La2GaTe (P4/mmm) | r²SCAN+rVV10 | L* 69 | CIE a* -2 | CIE b* 13 | colour coordinate C* (CIELAB) 13
rhombohedral alumina(011̄2) covered by Zn₃Mo₂O₉(102̄), lattice match 2 | r²SCAN+rVV10 with HSE06 band edges | VBO (Zn₃Mo₂O₉ − Al₂O₃) 0.413 eV | CBO (Zn₃Mo₂O₉ − Al₂O₃) -3.38 eV